Compound; Space group; System; Functional; a* (+ red, − green); Yellowness (b*); CIELAB chroma C*ab; Total solar absorptance of a smooth, flat surface [%]; Visible light transmittance of a film 10 nm thick [%]; Hyperbolic bandwidth [eV]
Sr2NbWO5N; Pmmm; wavelength: 633, thickness: 10; r2SCAN; 44; 70; 82; 36; 96; 0.06